Compound & Space group & System & Method & Result \\
\hline
low quartz (SiO$_{2}$) & - & - & GGA-PBEsol & softest optical mode frequency at q = 0 (negative if unstable) 121.2 cm⁻¹ \\
Pd$_{2}$GeSi & #25 & - & GGA-PBEsol & softest optical mode frequency at q = 0 (negative if unstable) 111.1 cm⁻¹; dimensionless electron–phonon coupling λ$_{el}$-ph 0.286; electron mean free path (EMFP) at room temperature 13.11 nm \\
Sc$_{2}$Ge & #194 & - & GGA-PBEsol & softest optical mode frequency at q = 0 (negative if unstable) 119.2 cm⁻¹ \\
LaLiGe & P63mc & - & PET-OMAD-S (machine-learned potential) & softest optical mode frequency at q = 0 (negative if unstable) 73.38 cm⁻¹ \\
Pt$_{2}$CdSe$_{3}$ & #164 & - & PET-OMat-S (machine-learned potential) & softest optical mode frequency at q = 0 (negative if unstable) 66.75 cm⁻¹ \\
AlBP$_{2}$ & #115 & external pressure of 15 GPa & GGA-PBEsol & softest optical mode frequency at q = 0 (negative if unstable) 134.5 cm⁻¹ \\
half-Heusler LiZnN & - & external pressure of 5 GPa & PET-MAD-S 1.6 (machine-learned potential) & softest optical mode frequency at q = 0 (negative if unstable) 366.3 cm⁻¹; Tr(κ$_{L}$)/3 at room temperature 20.35 W/(m K); orientation-averaged phonon thermal conductivity at room temperature for isotopically pure material 25.48 W/(m K) \\
CsCl-type PdCu & - & uniaxial strain ∥ [110]: -1% & MACE-MPA-0 (machine-learned potential) & softest optical mode frequency at q = 0 (negative if unstable) 193.7 cm⁻¹ \\